According to r2SCAN+rVV10, cubic cobalt disilicide (111) on a cubic boron nitride (110) substrate (remark: this method failed a lab check: work of separation) has an interfacial work of separation of 1.14 J/m². According to r2SCAN+rVV10, cubic magnesium sulfide (100) on a perovskite yttrium chromite (100) substrate, lattice match 3 has an interfacial work of separation of 1.14 J/m², a shortest interfacial contact distance of 2.06 angstrom and an interface dipole Δ of 0.448 eV. At the r2SCAN+rVV10 level, monoclinic ScAl3N4(010) [wurtzite (11-20)] on a trigonal tin diselenide (0001) substrate shows an interfacial work of separation of 0.48 J/m², a shortest interfacial contact distance of 1.92 angstrom and an interface dipole Δ of -0.91 eV. According to r2SCAN+rVV10, hexagonal cadmium sulfide (0001)A on a monoclinic Bi2Se3O10(100) substrate has an interfacial work of separation of 0.770 J/m², a shortest interfacial contact distance of 2.25 angstrom and an interface dipole Δ of -1.16 eV. According to r2SCAN+rVV10, I-4 ZnIn2Se4(100) on P4/nmm CaHI(001) has an interfacial work of separation of 0.16 J/m², a shortest interfacial contact distance of 3.81 angstrom and an interface dipole Δ of 0.00 eV. According to r2SCAN+rVV10, monoclinic CuAl(11-2) on a rhombohedral RbNdS2(10-14) substrate (remark: this method failed a lab check: work of separation) has an interfacial work of separation of 0.880 J/m². At the r2SCAN+rVV10 level, fcc cobalt(110) on a cubic iron(II,III) oxide (110) substrate shows an interfacial work of separation of 2.44 J/m², a shortest interfacial contact distance of 1.85 angstrom and a junction contact potential of -0.48 eV. At the r2SCAN+rVV10 level, tetragonal TiAlN2(001) [rock salt (100)] on a cubic vanadium nitride (100) substrate shows an interfacial work of separation of 3.62 J/m², a shortest interfacial contact distance of 2.02 angstrom and a junction contact potential of -2.17 eV. According to r2SCAN+rVV10, perovskite Ti3AlN(111) on a rhombohedral La2GeI2(0001) substrate (remark: this method failed a lab check: work of separation) has an interfacial work of separation of 0.58 J/m². At the r2SCAN+rVV10 level, tetragonal niobium phosphide (101) on an orthorhombic silver sulfate (011) substrate (remark: this method failed a lab check: work of separation) shows an interfacial work of separation of 1.75 J/m². According to r2SCAN+rVV10, hexagonal tungsten diselenide (0001) on a rhombohedral AgScO2(0001) substrate has an interfacial work of separation of 0.922 J/m², a shortest interfacial contact distance of 2.47 angstrom and an interface dipole Δ of 0.0858 eV. According to r2SCAN+rVV10, R-3m Bi4Se3(0001) on P42/mnm SnO2(101) (remark: this method failed a lab check: work of separation) has an interfacial work of separation of 0.655 J/m². At the r2SCAN+rVV10 level, CoAl(110) on BaO(110) (rock salt structure) (remark: this method failed a lab check: a work of adhesion's change between two substrates) shows an interfacial work of separation of 1.21 J/m², an adhesion work (no more than twice the surface energy of the metal) of 1.21 J/m² and a θc of 123 deg. At the r2SCAN+rVV10 level, cubic hafnium nitride (100) on an orthorhombic zinc monoantimonide (010) substrate (remark: this method failed a lab check: work of separation) shows an interfacial work of separation of 1.39 J/m². According to r2SCAN+rVV10, β′-NbRu(101) on an anti-bixbyite magnesium phosphide (110) substrate (remark: this method failed a lab check: work of separation) has an interfacial work of separation of 2.40 J/m². At the r2SCAN+rVV10 level, tetragonal MnGa(101) on a monoclinic CaGa4O7(100) substrate (remark: this method failed a lab check: work of separation) shows an interfacial work of separation of 1.68 J/m². According to r2SCAN+rVV10, cubic cadmium fluoride (111) on a hexagonal gallium nitride (0001)B substrate, lattice match 2 has an interfacial work of separation of 1.48 J/m², a shortest interfacial contact distance of 2.12 angstrom and an interface dipole Δ of -0.543 eV. According to r2SCAN+rVV10, tetragonal Mn3Ga(001) on a cubic aluminum antimonide (100) substrate (remark: this method failed a lab check: work of separation) has an interfacial work of separation of 1.94 J/m². At the r2SCAN+rVV10 level, bilayer AcTe2Se (remark: this method failed a lab check: work of separation) shows a work of adhesion of 0.353 J/m². At the r2SCAN+rVV10 level, titanium nitride (001)/VSi-ended A15-type trivanadium silicide (001) shows an interfacial work of separation of 2.56 J/m², an adhesion work (no more than twice the surface energy of the metal) of 2.56 J/m², a θc of 64 deg and an interfacial separation of 2.04 angstrom. At the r2SCAN+rVV10 level, orthorhombic GeAsSe(001) on a cubic hafnium oxide (110) substrate shows an interfacial work of separation of 0.47 J/m², a shortest interfacial contact distance of 2.98 angstrom and an interface dipole Δ of -0.29 eV. According to r2SCAN+rVV10, rhombohedral PdCoO2(0001) on a cubic LaRu2(111) substrate has an interfacial work of separation of 4.46 J/m², a shortest interfacial contact distance of 2.05 angstrom and a junction contact potential of 5.13 eV. According to r2SCAN+rVV10, tetragonal Zr9S2(001) on a cubic cobalt disilicide (111) substrate has an interfacial work of separation of 4.20 J/m², a shortest interfacial contact distance of 2.53 angstrom and a junction contact potential of -1.56 eV. At the r2SCAN+rVV10 level, fcc gold(111) on a tetragonal tribarium silicate (112) substrate (remark: this method failed a lab check: work of separation) shows an interfacial work of separation of 0.544 J/m².